Computed values

We ran r2SCAN+rVV10 with HSE06 band edges on a film of P$\bar{4}$2$_1$c Pd$_4$S(001) on Fddd RuAl$_2$(101) (remark: this method failed a lab check: a barrier's change between two metals on one substrate) and found that its electron injection barrier is 0.82 eV and its hole injection barrier is -0.23 eV. When CaNiAu$_5$As$_3$ (Pm) is calculated with DFT-r2SCAN, the density is 11.68 g/cc, the E$_{hull}$ (compound itself excluded from the hull) is 59 meV per atom, the atomisation energy per atom is 3.57 eV/atom and the D(E$_F$) is 0.30 per eV per atom. We ran r2SCAN+U on MnInWO$_6$ (P4$_2$nm) and found that its E$_{hull}$ is 59 meV per atom and its density is 7.15 g/cc. We ran DFT-HSE06 on Er$_3$B$_5$O$_{12}$ (Pmna) (remark: 4f levels left out) and found that its calculated band gap is 7.1 eV. When Fm$\bar{3}$m CaSe(100)/P$\bar{3}$m1 CaMg$_2$N$_2$(0001) is calculated with r2SCAN+rVV10 with HSE06 band edges, the valence band discontinuity ΔE$_v$ (positive if higher in the film) is -1.09 eV and the conduction band discontinuity ΔE$_c$ (positive if higher in the film) is -1.55 eV. When Ag$_2$CuP$_2$O$_7$ (C2/c) is calculated with DFT-r2SCAN, the electron band mass is 21.00 m0. We ran DFT-r2SCAN on Ba$_2$Au$_4$Zn$_3$Sn (P$\bar{4}$m2) and found that its barium 5p occupation number per atom is 6.0, its barycentre of the filled part of the Ba 5p band referenced to the Fermi energy is -13.75 eV, its gold 5d occupation number per atom is 9.8, its barycentre of the filled part of the Au 5d band referenced to the Fermi energy is -4.74 eV, its zinc 3d occupation number per atom is 10 and its barycentre of the filled part of the Zn 3d band referenced to the Fermi energy is -7.48 eV. We ran DFT-r2SCAN on gugiaite (Ca$_2$BeSi$_2$O$_7$) and found that its highest lattice vibrational frequency is 1107 cm⁻¹, its highest long-wavelength LO phonon frequency ω$_{LO}$ is 1107 cm⁻¹, its average phonon wavenumber is 483 cm⁻¹, its Debye characteristic temperature from the first moment of the phonon spectrum is 926 K, its largest phonon band gap is 71 cm⁻¹ and its zero-point energy correction is 89.7 meV per atom. We ran HSE06+D3(BJ) on CuAgIrBr$_6$ (R3) (+1.2% biaxial strain in the (0001) plane) and found that its magnetic moment per atom is 0.1 μB/atom. We ran DFT-HSE06 on a (0001) film of Co3Pd (about 8 Å thick, with Cu for the outermost Pd) (remark: doubtful) and found that its electron work function is 4.5 eV. When K$_5$CuO$_2$Se (P4/mmm) is calculated with r2SCAN+rVV10, the potassium 3p occupation number per atom is 5.9, the occupied K 3p band center relative to the valence band maximum is -14.11 eV, the copper 3d occupation number per atom is 9.5, the occupied Cu 3d band center relative to the valence band maximum is -1.84 eV, the oxygen 2p occupation number per atom is 5.3 and the occupied O 2p band center relative to the valence band maximum is -2.25 eV. When a film of Pnma Fe$_3$C(110) on P4/nmm NaMgAs(001) is calculated with r2SCAN+rVV10 with HSE06 band edges (remark: this method failed a lab check: a barrier's change between two metals on one substrate), the electron injection barrier is 0.412 eV and the hole injection barrier is 1.34 eV.